crystal & symmetry & case & method & average κ_lat (r2SCAN+vdW, 300 K) [W/m·K] & κ_lat along the lowest-conductivity axis (T = 300 K, BTE, r²SCAN) [W/m·K] & lattice thermal conductivity anisotropy ratio κ_max/κ_min at 300 K (BTE, r2SCAN) & mean relative phonon linewidth at 300 K (BTE, r2SCAN) [%] & wave-like tunneling fraction of the lattice thermal conductivity at 300 K from the Boltzmann transport equation with r2SCAN [%] \\
\hline
Pr2O2Se & #164 & temperature: 300 & Boltzmann equation in r²SCAN+rVV10 & 14.9 & 11.63 & 1.42 & 1.10 & 1.00 \\